Simulation summary

[r²SCAN, quasi-harmonic to first order] La3Te4Br [Pnma, no. 62]: αV/3 at room temperature (r2SCAN) = 4.0 ppm/K, r2SCAN-calculated mean Grüneisen constant at room temperature = 0.22, r2SCAN thermal pressure coefficient at room temperature = 0.25 MPa/K, coefficient of thermal expansion αa in the a direction at room temperature calculated with r2SCAN = -23.7 ppm/K, r2SCAN b-axis CTE at room temperature = 20.0 ppm/K, c-axis CTE at room temperature (r2SCAN) = 15.7 ppm/K